First-principles data

Task: estimate the DFT (r2SCAN) result for Mg₂Y₆C (C2/m).
Answer: ρλ along the worst axis 143 ×10⁻¹⁶ Ω m²

Task: estimate the hybrid DFT (HSE06) result for BiZn₄CsAs₂ (P4/mmm) (at a pressure of 2 GPa) (remark: without LO-TO splitting).
Answer: highest-frequency Γ mode without LO–TO splitting 225 cm^-1

Task: estimate the DFT (r2SCAN) result for MgGeSb₂O₈ (C2/m).
Answer: electron effective mass m* 0.33 m0

Q: What does r²SCAN+rVV10 with HSE06 band edges give for the hexagonal WN(101̄0)/orthorhombic LaOS(201) interface (remark: this method failed a lab check: a barrier's change between two metals on one substrate)?
A: The n-type SBH is 1.51 eV and the p-type SBH is 1.01 eV.

Task: estimate the DFT (r2SCAN) result for CaGeP₂O₈(112̄) surface (C2/m) (O termination above O).
Answer: occupied surface-state level above the bulk VBM 0.49 eV, empty surface state depth below E_C 0.30 eV and direction-averaged surface stress (tensile positive) 1.8 N/m

Task: estimate the hybrid DFT (HSE06) result for PtAg (P4/nmm).
Answer: softest optical mode frequency at q = 0 (negative if unstable) 76.54 cm^-1

Task: estimate the DFT (r2SCAN) result for Tl₅Ca₃ (Cmcm).
Answer: mean Bader atomic volume of calcium 15.7 Å^3 and mean Bader atomic volume of thallium 36.3 Å^3

Task: estimate the r²SCAN + spin-orbit coupling result for CrNb₂B₂ (P4/mbm).
Answer: magnetic anisotropy ΔE -0.061 meV per magnetic atom